DFT results

Q: What does PBE+U give for Rb2VFeF8 (P2/c, No. 13)?
A: The conventional cell volume (Z = 2) is 389.5 Å³.

Task: estimate the DFT (r2SCAN) result for Zr7Mn2Ru2AlO2 (Imm2).
Answer: conventional cell volume 919.5 Å³ and number of atoms in the cell 56

Task: estimate the hybrid DFT (HSE06) result for CaMg2Bi2 (P-3m1).
Answer: conventional cell volume 150.6 Å³ and number of atoms in the cell 5

Task: estimate the r2SCAN+rVV10 result for Sr2ScAlTe5 (Cmc21, No. 36).
Answer: conventional cell volume 1149 Å³ and number of formula units Z 4

Task: estimate the HSEsol result for Sr2Cu2BiSb (C2/m, No. 12).
Answer: conventional cell volume (Z = 4) 626.8 Å³

Task: estimate the r2SCAN+rVV10 result for KAcSnBr6 (P42nm, No. 102).
Answer: conventional cell volume 714.6 Å³, number of atoms in the cell 18 and volume per atom 39.70 Å³

Task: estimate the DFT (r2SCAN) result for W2C3 (Cmcm, No. 63).
Answer: conventional cell volume (20 atoms) 192.2 Å³ and volume per atom 9.609 Å³

Q: What does PET-OMat-S (machine-learned potential) give for Mg4SSe3 (Pmn21)?
A: The conventional cell volume is 414.6 Å³ and the number of formula units Z is 2.